DFT results

| crystal | space group | case | theory | remark | result |
|---|---|---|---|---|---|
| Zr3RuGa3Ge2 | P-62m | - | r2SCAN | - | electric field gradient V$_{zz}$ at Ge -8.33 ×10²¹ V/m²; Ge-site field-gradient asymmetry parameter 0.00; absolute value of eQV_zz/h at the germanium nucleus 39.5 MHz; highest NQR transition frequency for Ge 6.58 MHz |
| tetragonal Ni$_{2}$SrP$_{2}$ | No. 139 | - | r2SCAN | - | g(E$_{F}$) 0.59 per eV per atom |
| non-crystalline Ge$_{14}$Sb$_{20}$Se$_{50}$S$_{16}$ (at.%) | - | - | r2SCAN+rVV10 | a learned potential made the glass | harmonic lattice specific heat C$_{V}$ at 100 K 0.214 J g⁻¹ K⁻¹; harmonic lattice specific heat C$_{V}$ at 150 K 0.256 J g⁻¹ K⁻¹; harmonic lattice specific heat C$_{V}$ at 200 K 0.278 J g⁻¹ K⁻¹; harmonic lattice specific heat C$_{V}$ at 250 K 0.290 J g⁻¹ K⁻¹; harmonic lattice specific heat C$_{V}$ at room temperature 0.297 J g⁻¹ K⁻¹; harmonic lattice specific heat C$_{V}$ at 400 K 0.304 J g⁻¹ K⁻¹ |
| hexagonal SnAl$_{5}$La$_{5}$ | No. 187 | - | r2SCAN | - | average QTAIM atomic volume of La 26.2 Å³; average QTAIM atomic volume of Al 23.2 Å³; average QTAIM atomic volume of Sn 44.4 Å³ |
| (0 0 1)-oriented orthorhombic MoZr$_{2}$Si$_{6}$ surface | No. 21 | film 13.4 angstroms in thickness | HSE06 | - | work function φ 3.35 eV |
| monoclinic Ir$_{2}$Sr$_{3}$Ge$_{4}$ | No. 12 | - | r2SCAN | - | Ir–Ge nearest-neighbor distance 2.45 Å; Sr–Ge nearest-neighbor distance 3.19 Å |
| orthorhombic AlAu$_{6}$Cu | No. 65 | - | r2SCAN | - | absorptive part of the interband relative permittivity at 3 eV 8.1; absorptive part of the interband relative permittivity at 5 eV 5.3 |
| (1 0 0)-oriented tetragonal AlSc$_{2}$Si$_{2}$ surface | No. 127 | film 13.1 angstroms in thickness | r2SCAN+rVV10 | - | DOS within ~0.2 eV of E$_{F}$ 0.438 states/eV per atom |